Computed values

Within optB86b-vdW, beta-AuSe is found to have a work function difference ΔΦ between the two faces of a free-standing layer of 0.00 eV.